DFT results

optB86b-vdW run on PbVGe2 (P4/mmm) finished: unit cell volume = 95.49 Å³, number of atoms in the cell = 4
LDA run on Cd3ZnTe2Se2 (No. 35) finished: unit cell volume = 457.3 Å³, number of atoms in the cell = 16, volume per atom = 28.58 Å³
HSE06 run on Mo4CuAl3 (P3m1) finished: cell volume V = 120.4 Å³, number of atoms in the cell = 8, volume per atom = 15.05 Å³
PET-MAD-S 1.6 (machine-learned potential) run on alpha-Ti (No. 194) finished: cell volume = 34.88 Å³, number of atoms in the cell = 2
r²SCAN run on MoP4 (No. 15) finished: unit cell volume = 325.8 Å³, number of formula units Z = 4
r2SCAN+rVV10 run on Sr4SSe3 (No. 65) finished: unit cell volume = 475.7 Å³, number of formula units Z = 2
r²SCAN run on TiPd5Hg2 (No. 123) finished: unit cell volume = 128.9 Å³, number of atoms in the cell = 8
GGA-PBEsol run on ZrAu4 (No. 87) finished: unit cell volume (Z = 2) = 175.3 Å³
SevenNet-l3i5 (machine-learned potential) run on BP (No. 187) (remark: doubtful: it relaxed to a cell whose proportions differ from the given one's by over 8%) finished: unit cell volume = 21.73 Å³, number of formula units Z = 1
r²SCAN run on Hg2RhTaO6 (No. 155) finished: unit-cell volume (hexagonal axes) = 721.2 Å³, number of formula units Z = 6, volume per atom = 12.02 Å³
HSE06 run on CaScCuSe3 (No. 11) finished: unit cell volume (12 atoms) = 266.1 Å³
BEEF-vdW run on Na2Hg2GeSn (P-6m2) finished: volume of the conventional unit cell = 155.7 Å³, number of atoms in the cell = 6
r²SCAN run on Cu3Sn3S8 (No. 166) finished: unit cell volume (hexagonal axes) = 830.3 Å³, number of atoms in the cell = 42, volume per atom = 19.77 Å³
PBE+D3 run on α-NaSbS2 finished: conventional cell volume = 364.8 Å³, number of formula units Z = 4
r2SCAN+rVV10 run on Cs2Sn2Se5 (No. 15) finished: volume of the unit cell = 1195 Å³, number of formula units Z = 4
r²SCAN run on Y2O3 (P42/mcm) finished: volume of the unit cell = 159.4 Å³, number of formula units Z = 2